| Compound | Symmetry | Theory | Result |
|---|---|---|---|
| Ag2MgGeO4 | I-4 | r2SCAN shifted to the HSE06 gap | n$_{∞}$ 1.93; ion-clamped dielectric constant 3.73; optical constant n at 589 nm 2.04; optical anisotropy Δn in the long-wavelength limit 0.024; refractive-index anisotropy at 589 nm 0.001; direct optical absorption onset E$_{onset}$ at 1 μm⁻¹ 2.24 eV |
| TlCeIn2Br6 | R3 | r2SCAN+U shifted to the HSE06 gap | n$_{∞}$ 1.87; ion-clamped dielectric constant 3.48; optical constant n at 589 nm 1.91; optical anisotropy Δn in the long-wavelength limit 0.029; refractive-index anisotropy at 589 nm 0.033; V-number 26 |